## ZrMn2Pd9 (P4/mmm, no. 123), neutral V_{Mn} center, periodic cell with 24 atoms
DFT-r2SCAN results
density of electronic states g(E) within roughly 0.4 eV on either side of the Fermi level: 0.744 states/eV per atom
spin polarisation of the electronic states near the Fermi level: -8.69 %
total magnetic moment per cell: 14.03 μ_B
largest on-site spin moment: 4.123 μ_B

## Tl2Cu2ZrS4 (C2/m)
r²SCAN shifted to the HSE06 gap results
refractive index n for 589 nm light polarised at 7° to the c axis: 3.29
b-axis refractive index at 589 nm: 3.43
589 nm index of refraction with vibration direction approximately normal to (100): 3.91

## NaCl-type MgSe, -2% strain applied along the [111] axis
DFT-PBEsol results
minimum optical phonon frequency ω_min at the Γ point (imaginary modes negative): 198.1 cm^-1

## SbN2F5 (Immm, no. 71), hole-type charge carriers
r²SCAN+SOC results
remark: The holes are so heavy that they may hop rather than move in bands, which the calculation assumes
thermopower S with 1e+18 carriers/cm³ at room temperature: 818 μV K⁻¹
thermopower S with 1e+19 carriers/cm³ at room temperature: 619 μV K⁻¹
thermopower S with 1e+20 carriers/cm³ at room temperature: 421 μV K⁻¹
thermopower S with 1e+21 carriers/cm³ at room temperature: 222 μV K⁻¹